DFT results

AMSET without the carriers' screening of phonons (r²SCAN's bands fitted to HSE06's, without spin-orbit coupling) gives Mg3SeS2 (P-3m1) (temperature: 600, bands: hse06, carriers: holes, doping: 19) a p-type Seebeck coefficient S (10¹⁹ cm⁻³, 600 K, AMSET) of 458 uV/K, an AMSET-calculated p-type power factor maximized over carrier concentration at 600 K of 5.2 μW/(cm K²), a maximum p-type power factor along the best axis at 600 K from AMSET of 7.7 μW/(cm K²), a best-to-worst-axis S²σ ratio at 600 K from AMSET, at the hole concentration that maximises the best-axis S²σ of 50.7 and a peak p-type ZT at 600 K with an assumed lattice thermal conductivity of 0.25.